Computed values

Q: What does MACE-MPA-0 (machine-learned potential) give for rhombohedral Fe4SnSi3 (space group R3)?
A: The cell volume (hexagonal axes) is 297.0 Å³, the number of formula units Z is 3 and the volume per atom is 12.38 Å³.

Task: estimate the vdW-DF3-opt1 result for orthorhombic Y4Se3SCl4 (space group Fmm2).
Answer: unit cell volume (Z = 4) 1316 Å³

Q: What does DFT-r2SCAN give for orthorhombic HfAlGe (space group Cmcm)?
A: The cell volume V (Z = 4) is 212.8 Å³.

Q: What does MACE-MPA-0 (machine-learned potential) give for orthorhombic Sr2CoAuIn4 (space group Amm2)?
A: The unit cell volume is 403.7 Å³ and the number of formula units Z is 2.

Task: estimate the PET-OMAD-S (machine-learned potential) result for La2OsRhSi4 (space group Amm2).
Answer: unit cell volume 295.7 Å³, number of atoms in the cell 16 and volume per atom 18.48 Å³

Task: estimate the DFT-HSE06 result for tetragonal BaAg2SiS4 (space group I-42m).
Answer: cell volume 372.2 Å³ and number of formula units Z 2

Q: What does DFT-PBEsol give for rhombohedral Ta3IrNi3Si5 (space group R3m)?
A: The volume of the conventional unit cell (hexagonal axes, Z = 3) is 539.2 Å³.

Task: estimate the DFT-r2SCAN result for hexagonal Eu5Zr3S12 (space group P-62m).
Answer: volume of the conventional unit cell 465.2 Å³ and number of formula units Z 1

Q: What does optB86b-vdW give for TeSe (space group P2)?
A: The unit-cell volume is 176.9 Å³, the number of formula units Z is 3 and the volume per atom is 29.48 Å³.

Task: estimate the DFT-r2SCAN result for Mn9O8Cl2 (space group R-3m).
Answer: unit cell volume (hexagonal axes, 57 atoms) 703.4 Å³

Q: What does DFT-r2SCAN give for rock-salt ScSb (space group Fm-3m)?
A: The unit-cell volume (Z = 4) is 203.7 Å³.

Task: estimate the rev-vdW-DF2 result for orthorhombic ordered W0.5Mo0.5S2 (space group Pmma).
Answer: volume of the unit cell 217.3 Å³ and number of atoms in the cell 12

Task: estimate the r²SCAN+D3(BJ) result for Ga3AlP2As2 (space group Pmm2).
Answer: volume of the conventional unit cell (8 atoms) 169.8 Å³

Task: estimate the DFT-PBEsol result for BaSr3In4As4 (space group I4mm).
Answer: volume of the conventional unit cell 728.4 Å³, number of formula units Z 2 and volume per atom 30.35 Å³

Task: estimate the DFT (LDA) result for orthorhombic AuC2N3 (space group Cmcm) (remark: doubtful: it relaxed to a cell whose proportions differ from the given one's by over 8%).
Answer: unit cell volume 305.5 Å³ and number of formula units Z 4

Task: estimate the BEEF-vdW result for tetragonal ZrTi2ZnIn2 (space group I4/mmm).
Answer: unit cell volume (24 atoms) 461.2 Å³